DFT results

CaAgAuGeS2Se2 in C2 by TM (remark: doubtful: it includes the strain energy of another functional's geometry) -> enthalpy of mixing ΔH_mix from the C2 end members CaAu2GeS2Se2 and CaAg2GeS2Se2 8.477 meV per atom